Simulation summary

1. Zn$_4$Al$_5$ (space group I4/mmm): DFT (r2SCAN) energy above hull 39 meV/atom, cohesive energy 2.61 eV/atom, states at Fermi level 0.35 per eV per atom, unenhanced Sommerfeld coefficient 7.38 mJ/(mol K²), density 4.75 g/cm³
2. KLaPdO3 (space group C2/m): DFT (r2SCAN) vibrational entropy (50 K) 13.2 J/(mol K), vibrational entropy (100 K) 46.8 J/(mol K), vibrational entropy (200 K) 110.4 J/(mol K), vibrational entropy (298 K) 159.0 J/(mol K), vibrational entropy (600 K) 255.0 J/(mol K), vibrational entropy (1000 K) 329.4 J/(mol K)